Cs₃AuGe₄ in Pmmn, calculated at 300 K | r2SCAN | median speed (heat carriers along the best direction) 1.3 km/s | median lifetime (heat carriers along the best direction) 8.6 ps
PtP2S6 in C2, at 600 K | r²SCAN+rVV10 | median speed (heat carriers along the worst direction) 1.6 km/s | median lifetime (heat carriers along the worst direction) 29 ps
CdSO₄·H₂O in P2₁/c, calculated at 300 K | r2SCAN | median speed (heat carriers) 2.0 km/s | median lifetime (heat carriers) 7.8 ps
Tb₃NS₃ in Pnma, calculated at 300 K | r2SCAN | median speed (heat carriers along the best direction) 1.5 km/s | median lifetime (heat carriers along the best direction) 7.4 ps
ordered HfSe₁.₅S₀.₅ in P3̄m1, calculated at 300 K | r²SCAN+rVV10 | median speed (heat carriers along the worst direction) 1.2 km/s | median lifetime (heat carriers along the worst direction) 88 ps
Sr₂BiGaS₅ in Cmc2₁, calculated at 300 K | r²SCAN+rVV10 | median speed (heat carriers along the worst direction) 1.7 km/s | median lifetime (heat carriers along the worst direction) 20 ps
CaPtO3 in Cmcm, at 600 K | r2SCAN | median speed (heat carriers along the worst direction) 2.2 km/s | median lifetime (heat carriers along the worst direction) 13 ps
MoO(P2O7) in C2/m, at 300 K | r²SCAN+rVV10 | median speed (heat carriers along the best direction) 2.8 km/s | median lifetime (heat carriers along the best direction) 4.2 ps